Calculated properties

1. spinel CuGa2O4 (Fd-3m): MS2 (remark: not the ground state) net magnetic moment 0.00 μB/formula unit
2. Zn3In2N4 (P42/nmc): DFT (r2SCAN) total spin moment per formula unit 0.00 μB
3. Sr2MoO4 (Pccn): r²SCAN+U total magnetic moment 0.00 μB/formula unit
4. PbGe5Te6 (Cm): r²SCAN+rVV10 net magnetic moment 0.00 μB per formula unit